First-principles data

r2SCAN with HSE06 band edges run on tantalum hemicarbide on a β-Ga2O3(010) substrate (remark: this method failed its lab check) finished: electron barrier height = 0.20 eV, hole barrier height = 3.98 eV
r2SCAN+rVV10 with HSE06 band edges run on indium arsenide (110) (F-43m) covered by TiTc(110) (Pm-3m) (remark: this method failed a lab check: a barrier's change between two metals on one substrate) finished: electron barrier height = -0.634 eV, hole barrier height = 0.925 eV
r2SCAN+rVV10 with HSE06 band edges run on PdBi2/ML antimony telluride (remark: this method failed a lab check: a barrier's change between two contacts, against spectra) finished: electron barrier height = -0.23 eV, hole barrier height = 0.964 eV
r2SCAN+rVV10 with HSE06 band edges run on Fm-3m Cu(100) on I4/mcm AgAuF4(100) (remark: this method failed a lab check: a barrier's change between two metals on one substrate) finished: electron barrier height = 1.40 eV, hole barrier height = 0.897 eV
r2SCAN+rVV10 with HSE06 band edges run on zinc thioaluminate (100) (Fd-3m) covered by titanium monosilicide (210) (Pnma) (remark: this method failed a lab check: a barrier's change between two metals on one substrate) finished: electron barrier height = 0.864 eV, hole barrier height = 2.55 eV
r2SCAN with hybrid band edges run on Lu0.7Al0.3O0.91N0.39 on 4H-SiC (remark: a learned potential made the glass; this method failed a lab check: barrier for electrons) finished: conduction-band offset ΔEc (Lu0.7Al0.3O0.91N0.39 minus 4H-SiC) = -0.0820 eV
r2SCAN with HSE06 band edges run on Pt3Pb on a silicon(110) substrate (remark: this method failed its lab check) finished: electron barrier height = 0.63 eV
r2SCAN with HSE06 band edges run on titanium phosphide on an AlGaN2(10-10) substrate (remark: this method failed its lab check) finished: electron barrier height = 0.74 eV, hole barrier height = 3.45 eV
r2SCAN+rVV10 with HSE06 band edges run on copper niobium sulfide (100) (P-43m) covered by aluminum(100) (Fm-3m) (remark: this method failed a lab check: a barrier's change between two metals on one substrate) finished: electron barrier height = 0.635 eV, hole barrier height = 1.94 eV